Simulation summary

formula  symmetry  case  method  remark  result
Sr3Mg4In4  Immm  -  DFT-r2SCAN  -  ⟨q_Bader⟩(Sr) 1.32 e; ⟨q_Bader⟩(Mg) 1.24 e; ⟨q_Bader⟩(In) -2.23 e
Ba2HfZrS6  Fm-3m  free holes  r²SCAN with spin–orbit coupling  The undoped crystal's own electrons and holes change the coefficient by 10 μV/K or more up to 10¹⁹ per cm³ at 900 K, and the second set's often at heavier doping and lower temperature too. Those values, of which some even have their sign reversed, hang on the gap, and on giving electrons and holes the same relaxation time. r2SCAN usually makes a gap too narrow. HSE06 gives these bands a gap of 1.25 eV  thermoelectric power at 300 K and a carrier density of 1e+18 cm⁻³ 622 μV K⁻¹; thermoelectric power at 300 K and a carrier density of 1e+19 cm⁻³ 425 μV K⁻¹; thermoelectric power at 300 K and a carrier density of 1e+20 cm⁻³ 239 μV K⁻¹; thermoelectric power at 300 K and a carrier density of 1e+21 cm⁻³ 86 μV K⁻¹
ZnTa2O6  Pbcn  -  r²SCANh  without LO-TO splitting  highest Γ-point phonon frequency 905 cm⁻¹
Ba2TiOF6  Cc  Ba vacancy, site 4a at 0 0.12 0  r²SCAN with HSE06 band edges  further charges may be stable  PL band width W(300 K) for electron capture by the -1 state 0.93 eV
CaTi2O4-type MgAl2O4  -  -  DFT-HSE06  -  calculated electronic band gap 7.1 eV
Mo3PdPtN  P213  -  DFT-r2SCAN  -  average atomic basin volume of molybdenum from Bader analysis 12.8 Å^3; average atomic basin volume of palladium from Bader analysis 14.9 Å^3; average atomic basin volume of platinum from Bader analysis 17.7 Å^3; average atomic basin volume of nitrogen from Bader analysis 8.8 Å^3
Ta5GaSi3 (301)  Pnma  -  DFT-r2SCAN  -  work function φ 4.4 eV
W3MoSe8  P-6m2  electrons in the conduction band  r²SCAN with spin–orbit coupling  The undoped crystal's own electrons and holes change the coefficient by 10 μV/K or more up to 10¹⁸ per cm³ at 900 K, and the second set's often at heavier doping and lower temperature too. Those values hang on the gap, and on giving electrons and holes the same relaxation time. r2SCAN usually makes a gap too narrow. HSE06 gives these bands a gap of 1.31 eV  thermoelectric power at 300 K and a carrier density of 1e+18 cm⁻³ -583 μV K⁻¹; thermoelectric power at 300 K and a carrier density of 1e+19 cm⁻³ -386 μV K⁻¹; thermoelectric power at 300 K and a carrier density of 1e+20 cm⁻³ -200 μV K⁻¹; thermoelectric power at 300 K and a carrier density of 1e+21 cm⁻³ -54 μV K⁻¹
AgMnV2O7  C2  -  r²SCAN+U  -  specific heat at constant volume at 298 K 0.548 J/(g K)
MgTiCuIn  P4mm  -  DFT-r2SCAN  -  per-atom electron population of the occupied Ti(3d) states 3.0; centroid of the occupied Ti 3d PDOS (EF = 0) -1.60 eV; per-atom electron population of the occupied Cu(3d) states 9.7; centroid of the occupied Cu 3d PDOS (EF = 0) -3.43 eV; per-atom electron population of the occupied In(5s) states 1.2; centroid of the occupied In 5s PDOS (EF = 0) -6.06 eV
NbCrAlC  P63/mmc  random solid solution  DFT-r2SCAN  -  average magnitude of the local Cr spin moment (atomic spheres) 1.71 μ_B; average magnitude of the local C spin moment (atomic spheres) 0.05 μ_B
TiCo2Ga  Fm-3m  -  DFT (LDA)  -  mean density of states in a window of roughly ±0.2 eV centred on EF 1.051 states/eV per atom; mean Fermi speed 2.068 10⁵ m/s; maximum site-projected spin moment 0.000 μ_B